{"compound": "AcNpO5", "space_group": "Immm, no. 71", "method": "DFT (r2SCAN)", "hole mass (along c) [m_e]": 0.77, "hole mass (along a) [m_e]": 2.0, "hole mass (along b) [m_e]": 7.2}
{"compound": "NiRuRhIr", "space_group": "R3m, no. 160", "method": "DFT (r2SCAN)", "mean spins with what they induce (Ni) [μB]": 0.77}
{"compound": "Cs2LiHSe", "space_group": "Amm2", "method": "r2SCAN+rVV10", "energy above hull [meV/atom]": 65, "cohesive energy [eV/atom]": 2.56, "density [g/cm³]": 3.69}
{"compound": "MnNiIrGa", "space_group": "I-4m2, no. 119", "method": "DFT (r2SCAN)", "states at the Fermi level per eV per atom of its element (Mn 3d)": 0.10, "states at the Fermi level per eV per atom of its element (Ni 3d)": 0.28, "states at the Fermi level per eV per atom of its element (Ir 5d)": 0.22, "states at the Fermi level per eV per atom of its element (Ga 4s)": 0.005, "states at the Fermi level per eV per atom of its element (Ga 4p)": 0.11}